Computed values

- Ba3Sc2O6 [I4/mmm, tetragonal]: DFT-r2SCAN S_vib(50 K) 25 J/(mol K), S_vib(100 K) 86 J/(mol K), S_vib(200 K) 198 J/(mol K), S_vib(298 K) 285 J/(mol K), S_vib(600 K) 460 J/(mol K), S_vib(1000 K) 595 J/(mol K)